Within r2SCAN with spin–orbit coupling, hole-type charge carriers in BaSi7N10 (space group Pc) is found to have a thermoelectric power (TEP) at room temperature with doping of 1e+18 per cubic centimetre of 659 μV K⁻¹, a thermoelectric power (TEP) at room temperature with doping of 1e+19 per cubic centimetre of 461 μV K⁻¹, a thermoelectric power (TEP) at room temperature with doping of 1e+20 per cubic centimetre of 268 μV K⁻¹ and a thermoelectric power (TEP) at room temperature with doping of 1e+21 per cubic centimetre of 96 μV K⁻¹.

Hole-type charge carriers in MoS2 (space group P-6m2) was studied in HSE06 with spin–orbit coupling, where its thermoelectric power (TEP) at room temperature with doping of 1e+18 per cubic centimetre equals 487 μV K⁻¹, its thermoelectric power (TEP) at room temperature with doping of 1e+19 per cubic centimetre equals 292 μV K⁻¹, its thermoelectric power (TEP) at room temperature with doping of 1e+20 per cubic centimetre equals 118 μV K⁻¹ and its thermoelectric power (TEP) at room temperature with doping of 1e+21 per cubic centimetre equals 46 μV K⁻¹.

Within HSE06 with spin–orbit coupling, holes in SrTi4(PO4)6 (space group R-3) (remark: The holes are so heavy that they may hop rather than move in bands, which the calculation assumes) is found to have a thermoelectric power (TEP) at room temperature with doping of 1e+18 per cubic centimetre of 779 μV K⁻¹, a thermoelectric power (TEP) at room temperature with doping of 1e+19 per cubic centimetre of 581 μV K⁻¹, a thermoelectric power (TEP) at room temperature with doping of 1e+20 per cubic centimetre of 382 μV K⁻¹ and a thermoelectric power (TEP) at room temperature with doping of 1e+21 per cubic centimetre of 178 μV K⁻¹.

Holes in TlPrTe2 (space group R-3m) was studied in r2SCAN with spin–orbit coupling (remark: The undoped crystal's own electrons and holes change the coefficient by 10 μV/K or more up to 10¹⁸ per cm³ at 900 K, and the second set's often at heavier doping and lower temperature too. Those values hang on the gap, and on giving electrons and holes the same relaxation time. r2SCAN usually makes a gap too narrow. In the DFT code and without spin-orbit coupling, HSE06 gives these bands a gap of 0.95 eV), where its thermoelectric power (TEP) at room temperature with doping of 1e+18 per cubic centimetre equals 290 μV K⁻¹, its thermoelectric power (TEP) at room temperature with doping of 1e+19 per cubic centimetre equals 119 μV K⁻¹ and its thermoelectric power (TEP) at room temperature with doping of 1e+20 per cubic centimetre equals 36 μV K⁻¹.

Holes in Sr3SnTe4 (space group P4/mmm) was studied in r2SCAN with spin–orbit coupling (remark: The undoped crystal's own electrons and holes change the coefficient by 10 μV/K or more up to 10¹⁸ per cm³ at 900 K, and the second set's often at heavier doping and lower temperature too. Those values hang on the gap, and on giving electrons and holes the same relaxation time. r2SCAN usually makes a gap too narrow. HSE06 gives these bands a gap of 1.06 eV), where its thermoelectric power (TEP) at room temperature with doping of 1e+18 per cubic centimetre equals 410 μV K⁻¹, its thermoelectric power (TEP) at room temperature with doping of 1e+19 per cubic centimetre equals 212 μV K⁻¹, its thermoelectric power (TEP) at room temperature with doping of 1e+20 per cubic centimetre equals 49 μV K⁻¹ and its thermoelectric power (TEP) at room temperature with doping of 1e+21 per cubic centimetre equals 54 μV K⁻¹.

Within r2SCAN with spin–orbit coupling, electrons in Cu2ZnSiSe4 (space group I-42m) (remark: The undoped crystal's own electrons and holes change the coefficient by 10 μV/K or more up to 10¹⁸ per cm³ at 900 K, and the second set's often at heavier doping and lower temperature too. Those values hang on the gap, and on giving electrons and holes the same relaxation time. r2SCAN usually makes a gap too narrow. HSE06 gives these bands a gap of 1.50 eV) is found to have a thermoelectric power (TEP) at room temperature with doping of 1e+18 per cubic centimetre of -235 μV K⁻¹, a thermoelectric power (TEP) at room temperature with doping of 1e+19 per cubic centimetre of -85 μV K⁻¹ and a thermoelectric power (TEP) at room temperature with doping of 1e+20 per cubic centimetre of -47 μV K⁻¹.

Within r2SCAN with spin–orbit coupling, negative charge carriers (e⁻) in HfMg2O4 (space group C2/m) is found to have a thermoelectric power (TEP) at room temperature with doping of 1e+18 per cubic centimetre of -424 μV K⁻¹, a thermoelectric power (TEP) at room temperature with doping of 1e+19 per cubic centimetre of -232 μV K⁻¹, a thermoelectric power (TEP) at room temperature with doping of 1e+20 per cubic centimetre of -81 μV K⁻¹ and a thermoelectric power (TEP) at room temperature with doping of 1e+21 per cubic centimetre of -24 μV K⁻¹.

Within r2SCAN with spin–orbit coupling, hole-type charge carriers in VBiCa2O6 (space group Cmc21) is found to have a thermoelectric power (TEP) at room temperature with doping of 1e+18 per cubic centimetre of 707 μV K⁻¹, a thermoelectric power (TEP) at room temperature with doping of 1e+19 per cubic centimetre of 509 μV K⁻¹, a thermoelectric power (TEP) at room temperature with doping of 1e+20 per cubic centimetre of 310 μV K⁻¹ and a thermoelectric power (TEP) at room temperature with doping of 1e+21 per cubic centimetre of 109 μV K⁻¹.